CdZnI₄ [P-3m1] was studied in r2SCAN+rVV10, where its mean atomic volume equals 36.2 Å^3/atom.
Within r2SCAN, with independent particles, Zr₄CN₃ [R-3m] is found to have a film extinction coefficient at 248 nm of 1.30 and an index of refraction of the film at 248 nm of 2.80.